With HSE06, we obtain for Zr$_2$NiSi in No. 11 a unit cell volume (8 atoms) of 138.8 Å³.
With r2SCAN+D4, we obtain for Zn$_3$PI$_3$ in No. 6 a unit cell volume (7 atoms) of 206.4 Å³ and a volume per atom of 29.48 Å³.
Calculations on HoAu$_3$ in No. 59 with r2SCAN+D3 yield a unit cell volume (8 atoms) of 152.9 Å³.
With r2SCAN, we obtain for La$_2$Sc$_4$InGa$_5$ in No. 139 a unit cell volume of 522.8 Å³ and a number of formula units Z of 2.